Computed values

compound  space group  case  theory  remark  result
Y2C in contact with H-terminated diamond(110)  -  -  r²SCAN with HSE06 band edges  this method failed its lab check  n-type SBH 2.90 eV; p-type SBH 2.40 eV
wurtzite aluminium nitride  -  calcium–calcium complex (Ca_Al–Ca_Al)  HSE06  -  complex binding energy (positive = bound) for p-type limit, EF = Ev -0.11 eV; complex binding energy (positive = bound) for EF = Ev + Eg/2 -0.64 eV; complex binding energy (positive = bound) for n-type limit, EF = Ec -0.64 eV; complex binding energy (positive = bound) for neutral defects 0.17 eV
At4Cs2Zn  P21/m  astatine monovacancy, Wyckoff position 4f (0.45, 0.51, 0.71)  DD-RSH-CAM  further charges may be stable  transition level (-/+) above Ev 3.03 eV; transition level (-/+) below Ec 1.21 eV
CoNaNiO6V  C2  -  r²SCAN+U  -  cell volume per atom 12.0 A^3/atom
CuEr3S7Sn  P63  tin monovacancy  r²SCAN with HSE06 band edges  further charges may be stable  unpaired-electron count n_unp at a net charge of +2 0.00; unpaired-electron count n_unp at a net charge of 0 0.00; unpaired-electron count n_unp at a net charge of -2 0.00; unpaired-electron count n_unp at a net charge of -3 1; unpaired-electron count n_unp at a net charge of -4 0.00
Al0.9375Ga0.0625As0.375P0.625–GaAs heterointerface on a (110) GaAs substrate  -  -  HSE06 + spin-orbit coupling  -  conduction band offset of GaAs with respect to Al0.9375Ga0.0625As0.375P0.625 0.059 eV; valence band offset of Al0.9375Ga0.0625As0.375P0.625 with respect to GaAs -0.743 eV; theoretical Eg(Al0.9375Ga0.0625As0.375P0.625) 1.989 eV; theoretical Eg(GaAs) 1.304 eV
ordered K0.5Na0.5ZrO3  Cm  -  HSE06  doubtful  hole conductivity effective mass (directional harmonic mean) 6.122 m_0
AlInS2Se  Cmc21  -  r²SCAN  doubtful: it includes the strain energy of another functional's geometry  formation enthalpy -0.97 eV per atom
Bi5La8Te  I-4  -  r²SCAN+rVV10  metallic, and in good metals electrons carry most of the heat  Debye temperature 188 K; glass limit of κ_lat 0.37 W/(m K)
KO8SbV2  Pnma  -  r²SCAN  -  mean Bader charge on potassium atoms 0.90 e; mean Bader charge on vanadium atoms 2.28 e; mean Bader charge on antimony atoms 3.19 e; mean Bader charge on oxygen atoms -1.08 e
TbTmCF2  P3m1  -  r²SCAN  -  hole eff. mass (ab plane) 1.7 m_0; hole effective mass along [001] 15 m_0
Sr2CaMoO6  P21/c  Tm on Ca's site  r²SCAN with HSE06 band edges  further charges may be stable; Its formation energy is below zero at every Fermi level, so either the crystal takes up this defect in bulk, or a competing phase that would limit it isn't listed  emission linewidth at room temperature for hole capture by the 0 charge state 0.60 eV
Ca18Ga18TeSe17S27  P3m1  -  vdW-DF-cx  -  formation enthalpy -1.32 eV per atom
InNa3O8P2  C2/m  -  r²SCAN  -  density of states effective mass for electrons 0.54 m_0; conduction-band effective DOS at room temperature 9.8e+18 cm^-3; energy separation to the next conduction band 3.02 eV; hole effective mass mp* 2.3 m_0; m*_DOS,h 2.4 m_0; effective density of states at the valence band edge at room temperature 9.4e+19 cm^-3
BeSb2Sn  I-42d  -  r²SCAN+rVV10  -  occupied Sb 5p band center relative to the valence band maximum -3.04 eV
CrPd3Ti4  P4/mmm  -  r²SCAN  -  DOS(EF) 0.68 per eV per atom